DFT results

Ba3Al2Ge3 (space group Cmcm) / r²SCAN / unit cell volume (Z = 4): 1022 Å³
SnV4Ge5 (space group Imm2) / PET-OMat-S (machine-learned potential) / unit cell volume: 355.9 Å³ / number of formula units Z: 2
ScZr4TiSi4 (space group P4/m) / PET-OMat-S (machine-learned potential) / unit cell volume: 182.9 Å³ / number of atoms in the cell: 10 / volume per atom: 18.29 Å³
Y2Rh2Zn (space group Immm) / r²SCAN+rVV10 / unit cell volume (Z = 2): 195.6 Å³